Formula, Symmetry, Functional, Linear CTE α_avg (300 K) [ppm/K], Grüneisen constant γ at 300 K, C_p at 300 K [J/(mol K)], S_298.15 [J/(mol K)], lab value
rock salt BaSe, Fm3̄m, DFT (PBEsol), 13.93, 1.459, 49.84, 91.42, "standard entropy = 90.8 J/(mol K) (B1, 298.15 K)"